chalcopyrite AgAlSe₂ (space group I4̄2d), mobile holes (h⁺) by HSE06 with spin–orbit coupling -> highest power factor over relaxation time (300 K) 17 ×10¹⁰ W/(m K² s), highest power factor over relaxation time (600 K) 36 ×10¹⁰ W/(m K² s), highest power factor over relaxation time (900 K) 45 ×10¹⁰ W/(m K² s)
La₅Cu (space group P4/mmm) by r2SCAN -> formation energy 0.0 eV per atom
Ca₂NiRuO₆ (space group C2/m) by r2SCAN+U -> plasma frequency 1.24 eV, rms Fermi velocity 1.11 ×10⁵ m/s, resistivity times mean free path 39.7 ×10⁻¹⁶ Ω m², lowest plasma frequency 1.11 eV, highest plasma frequency 1.32 eV, resistivity times mean free path along best axis 35.7 ×10⁻¹⁶ Ω m²
Sc₂Mg₃Cu₄ (space group P3̄m1) by r2SCAN -> interband ε2 (0.5 eV) 78, interband ε2 (0.75 eV) 40, interband ε2 (1 eV) 32, interband ε2 (1.25 eV) 21, interband ε2 (1.5 eV) 16, interband ε2 (2 eV) 9.7
CaMg₁₄CoO₁₆ (space group P4/mmm), at 600 K by r2SCAN+U -> median free path (heat carriers) 67 nm, median speed (heat carriers) 5.8 km/s, median lifetime (heat carriers) 12 ps
Ba₃Sr₂In₄ (space group P3̄m1) by r2SCAN -> interband ε2 (0.5 eV) 58, interband ε2 (0.75 eV) 35, interband ε2 (1 eV) 25, interband ε2 (1.25 eV) 25, interband ε2 (1.5 eV) 20, interband ε2 (2 eV) 15
Ca₄CuAu₃ (space group Pmm2) by r2SCAN -> width of hyperbolic range 0.00 eV, mean interband ε2 from 800 to 2500 nm 26
CaTa2O(P4O13)(P2O7) (space group C2/m), Li on Ca's site by r2SCAN with HSE06 band edges (remark: further charges may be stable) -> unpaired electrons (charge 0) 1, unpaired electrons (charge -1) 0.00
NbFe₂Pt₃ (space group P4/mmm) by r2SCAN -> sizes of spin moments (with spin-orbit coupling, Fe) 3.31 μB
MgNiAl₅ (space group P4/mmm) by r2SCAN -> density 3.21 g/cm³, energy above competing phases 37 meV/atom, cohesive energy 3.68 eV/atom, states at Fermi level 0.31 per eV per atom
Ag₂SnSiTe₄ (space group Fmm2) by r2SCAN+rVV10 -> mean phonon frequency (Ag) 73 cm-1, mean phonon frequency (Sn) 85 cm-1, mean phonon frequency (Si) 311 cm-1, mean phonon frequency (Te) 102 cm-1
Ba₃NiNb₂O₉(0001) (space group P3̄m1), a half-occupied layer of Ni termination above BaO₃ by r2SCAN+U -> outer atoms move out from slab middle (Ni) -0.55 Å
Al₂Ga₃N₅ (space group Imm2) by r2SCAN -> volume 11 Å³ per atom
CaRhIn₆ (space group P4/mmm) by r2SCAN -> volume 25 Å³ per atom
CaAl2As2 (space group R-3m) by r2SCAN -> bulk modulus 64 GPa
Sr₂AgAl₃Ge₄ (space group P4̄m2) by r2SCAN -> interband ε2 (3 eV) 19, interband ε2 (5 eV) 5.9